{"formula": "AgOsO3", "sg": "R-3c", "xc": "r2SCAN linear response", "width of the magnon spectrum calculated by linear response [meV]": 193, "Curie-Weiss temperature from linear response [K]": -531, "linear-response magnon speed [km s⁻¹]": 69.7}
{"formula": "orthorhombic CsFeO2", "sg": "#19", "xc": "r2SCAN linear response", "width of the magnon spectrum calculated by linear response [meV]": 190, "Curie-Weiss temperature from linear response [K]": -1577, "linear-response magnon speed [km s⁻¹]": 61.5}